According to PBEsol, HfGeO4 in I-4m2, #119 has a unit cell volume of 146.9 Å³, a number of atoms in the cell of 12 and a volume per atom of 12.24 Å³.

At the r2SCAN level, Sc3Ir2In3 in P-62m shows a unit cell volume (8 atoms) of 157.8 Å³.

At the MACE-MPA-0 (machine-learned potential) level, the Pd-Co-In compound PdCoIn2 in Fm-3m, #225 shows a unit cell volume of 265.2 Å³ and a number of atoms in the cell of 16.

According to r2SCAN, silver lanthanum oxide (AgLaO2) in R-3m, #166 has a unit cell volume (hexagonal axes) of 232.5 Å³ and a number of atoms in the cell of 12.

According to PBEsol, Zr4C3Se in R-3m, #166 has a unit cell volume (hexagonal axes) of 346.6 Å³, a number of atoms in the cell of 24 and a volume per atom of 14.44 Å³.

At the r2SCAN level, ZnH(OH) in P2_13, #198 shows a unit cell volume (16 atoms) of 149.1 Å³ and a volume per atom of 9.320 Å³.

At the PBEsol level, lead sulfide (PbS2) in Fd-3m, #227 shows a unit cell volume of 1232 Å³ and a number of formula units Z of 16.

At the r2SCAN level, Ta5W2 in R-3m shows a unit cell volume (hexagonal axes, 21 atoms) of 364.1 Å³.

At the r2SCAN level, rhodium germanide (Rh5Ge3) in Pbam, #55 shows a unit cell volume (16 atoms) of 226.8 Å³ and a volume per atom of 14.17 Å³.

At the r2SCAN level, the Co-Pd-Al compound Co3PdAl4 in P4/mmm, #123 shows a unit cell volume (Z = 1) of 97.28 Å³.

According to r2SCAN, titanium indium boride (Ti2InB2) in P-6m2, #187 has a unit cell volume (5 atoms) of 64.55 Å³ and a volume per atom of 12.91 Å³.

At the GFN1-xTB (tight binding) level, SiGe in P3m1, #156 shows a unit cell volume of 138.6 Å³ and a number of formula units Z of 3.

At the HSE06 level, LaIn2O4I in P4/mmm, #123 shows a unit cell volume of 147.3 Å³ and a number of formula units Z of 1.

According to PBEsol, Ge2CTe6 in C222, #21 has a unit cell volume (Z = 2) of 687.5 Å³ and a volume per atom of 38.20 Å³.

According to vdW-DF3-opt1, C5H5N3O in P-1 has a unit cell volume of 251.9 Å³ and a number of formula units Z of 2.

According to r2SCAN, the Ru-Cu compound Ru7Cu in Fm-3m, #225 has a unit cell volume of 430.1 Å³, a number of atoms in the cell of 32 and a volume per atom of 13.44 Å³.

At the r2SCAN level, K2Li2SrNiAs2S2 in Pmma, #51 shows a unit cell volume (Z = 2) of 446.6 Å³.

At the PET-OMat-S+D3(BJ) (machine-learned potential) level, matlockite-type CaFCl shows a unit cell volume of 102.0 Å³ and a number of atoms in the cell of 6.

At the r2SCAN level, CaCu5-type YCu5 in P6/mmm, #191 shows a unit cell volume of 87.24 Å³ and a number of formula units Z of 1.

At the PET-OMAD-S (machine-learned potential) level, the Cu-Tl compound Cu7Tl in Fm-3m, #225 shows a unit cell volume (Z = 4) of 410.5 Å³ and a volume per atom of 12.83 Å³.

At the PET-OMat-S (machine-learned potential) level, SiGe13 in I-4m2, #119 shows a unit cell volume of 662.4 Å³ and a number of atoms in the cell of 28.

At the r2SCANh level, lithium gold chloride (LiAuCl2) in P4_2/mbc, #135 shows a unit cell volume of 361.0 Å³ and a number of atoms in the cell of 16.

According to PBEsol, C15 ZrV2 in Fd-3m has a unit cell volume (Z = 8) of 381.9 Å³.

At the LDA level, the Mn-Co compound Mn5Co in Amm2, #38 shows a unit cell volume (12 atoms) of 119.2 Å³.

According to r2SCAN, indium gallium selenide (InGaSe2) in C2/c, #15 has a unit cell volume of 435.4 Å³ and a number of atoms in the cell of 16.

According to r2SCAN, LaCo2SiGe in I4mm has a unit cell volume of 165.1 Å³ and a number of atoms in the cell of 10.

According to r2SCAN, magnesium cadmium zinc oxide (MgCd2ZnO4) in Imma, #74 has a unit cell volume of 360.3 Å³ and a number of formula units Z of 4.

At the PBEsol+D3(BJ) level, BaSrO2 in P4/mmm shows a unit cell volume of 74.49 Å³ and a number of formula units Z of 1.

According to r2SCAN+rVV10, AgCuGaAlS4 in I-4, #82 has a unit cell volume (16 atoms) of 314.1 Å³.

According to LDA, the Cu-Sn-Bi compound CuSnBi in F-43m, #216 has a unit cell volume of 278.7 Å³ and a number of formula units Z of 4.

According to SevenNet-l3i5+D3(BJ) (machine-learned potential), sodium cadmium bromide (Na6CdBr8) in Fm-3m, #225 has a unit cell volume (60 atoms) of 1628 Å³ and a volume per atom of 27.13 Å³.

At the HSEsol level, BeGaAlGeN4 in I-4, #82 shows a unit cell volume of 157.4 Å³ and a number of formula units Z of 2.